First-principles data

chalcopyrite AgFeSe2 was studied in r²SCANh (remark: in its own antiferromagnetic order), where its net magnetization equals 0.00 μ_B/atom.

AgMg3(CO3)4 in No. 5 was studied in r2SCAN, where its first-order pressure coefficient of the electronic gap equals 9.7 meV/GPa, its calculated change in band gap per unit volumetric strain equals -0.96 eV, its calculated slope of the minimum direct gap vs. ln(V/V_0) equals -1.05 eV, its log-log slope of magnetic moment versus volume equals -0.05 and its bulk modulus (K) equals 98.5 GPa.

Interstitial H in Hf2ZrNi4Si4 in Immm was studied in r2SCAN, where its E_b of one added H atom equals -0.59 eV, its relaxation volume of one H interstitial equals 2.1 Å3 and its change in total magnetic moment of the cell on adding one H atom equals 0.00 μB.

Within r²SCAN+rVV10 with HSE06 band edges, SiC(110) [F-43m] with a cubic SiGe(110) overlayer is found to have a VBO (SiGe relative to SiC) of 1.77 eV and a CBO (SiGe relative to SiC) of 0.554 eV.

Ba3SrCa2Te6 in No. 12 was studied in r²SCAN+rVV10 shifted to the HSE06 gap, where its refractive index extrapolated to infinite wavelength equals 2.38, its high-frequency dielectric constant equals 5.65, its index of refraction n for 589 nm light equals 2.58, its Δn (long-wavelength limit) equals 0.013, its 589 nm birefringence equals 0.024 and its photon energy hν at the 1 per micron onset of direct absorption equals 2.87 eV.

Within r2SCAN, BaCa2Al in P4/mmm is found to have a calculated band gap E_g of 0.00 eV.

ZrTiGe2O8 in No. 71 (external pressure of 2.5 GPa) was studied in rev-vdW-DF2+U, where its calculated band gap E_g equals 1.50 eV.

Rb3KNp2Se6 in No. 12 was studied in r²SCAN+rVV10, where its centre of gravity of the occupied Np 5f states with respect to the top of the valence band equals -0.83 eV, its Se 4p orbital occupancy per atom equals 4.7 and its centre of gravity of the occupied Se 4p states with respect to the top of the valence band equals -1.50 eV.

Within r²SCAN+rVV10, ordered K0.5Li0.5Se in No. 122 is found to have an electric field gradient (EFG) V_zz at potassium nuclei of -0.18 ×10²¹ V/m², an asymmetry parameter of the electric field gradient at K of 0.00, a magnitude of the K quadrupole coupling constant of 0.263 MHz, a highest NQR transition frequency for K of 0.132 MHz, an electric field gradient (EFG) V_zz at lithium nuclei of -0.09 ×10²¹ V/m² and an asymmetry parameter of the electric field gradient at Li of 0.00.

I-42d ZnSnAs2(100) on I-42d CdSnAs2(100), fit 2 was studied in r²SCAN+rVV10 (remark: not checked against measurements), where its CBO (ZnSnAs2 relative to CdSnAs2) equals 0.36 eV.

Y3Mg7 in No. 12 was studied in r2SCAN, where its width of the energy range where the principal components of Re ε differ in sign equals 0.00 eV and its ⟨ε_2^inter⟩ (800–2500 nm) equals 37.

Within r²SCAN+U, FrCoPO4 in No. 33 is found to have an energy above the convex hull of 0.0 meV/atom, a D_calc of 5.10 g/cm³ and a ΔH_f (incl. SOC) of -2.237 eV per atom.

Sc substituting for Ca in CaAgZn4 in F-43m (1 in 4) was studied in PBEsol (remark: doubtful), where its substitution energy equals -0.20 eV.

Within r²SCAN+rVV10, K4PaPu3Te8 in No. 166 is found to have a Drude plasma frequency of 0.24 eV, an RMS Fermi velocity of 0.29 ×10⁵ m/s, a λ × ρ_0 of 328 ×10⁻¹⁶ Ω m², a plasma frequency along the direction where it is lowest of 0.08 eV, a highest plasma frequency ω_p in any direction of 0.29 eV and a product of resistivity and electron mean free path along the most favourable axis of 233 ×10⁻¹⁶ Ω m².

AlB2-type yttrium diboride was studied in r2SCAN, where its temperature coefficient of resistivity at room temperature equals 0.48 % per K, its ρ(77 K) equals 1.0 μΩ-cm, its 8 nm wire resistivity at room temperature along the best of three axes equals 27 μΩ-cm, its current-weighted average electron MFP ⟨ℓ⟩ at room temperature equals 9.7 nm, its Drude relaxation time at room temperature equals 12 fs and its electronic thermal conductivity from the Wiedemann–Franz law at room temperature equals 50 W/(m K).

N on Se's site in BiSe2 in C2/m (site 4i at 0.42 0 0.04, in the growth that favours it most) was studied in r²SCAN+rVV10 with HSE06 band edges, where its energy of defect formation with the Fermi level at the gap centre equals 3.65 eV.